Simulation summary

compound; space group; theory; remark; E_form [eV atom⁻¹]
InTe₅; P1̄; r2SCAN; -; -0.11
In₆CuBa; P4/mmm; r2SCAN; -; -0.32
InKSe₂; C2/c; B3LYP; -; -1.10
HoNaRb₂F₆; I4/m; r2SCAN; -; -3.61
Fr9SbP2; Immm; PBEsol; -; -0.13
ZnMg₈N₆; P6₃/mcm; r2SCAN; -; -0.79
C₅H₅AgN₂O₄; C2/c; r2SCAN+rVV10; -; -0.25
Ni₃Mn₂Rh₃Fe₈; Amm2; PBEsol; doubtful; 0.01